- Zr10Sn3Sb3 in P-62m: r2SCAN meta-GGA enthalpy of formation -0.7 eV atom⁻¹
- C11H15FN2O5 in C2, monoclinic: r2SCAN+rVV10 shifted to the HSE06 gap refractive index at 589 nm at 48° to the c axis 1.57, refractive index at 589 nm for light polarized along b 1.63, refractive index at 589 nm in a direction 11° from the a axis 1.74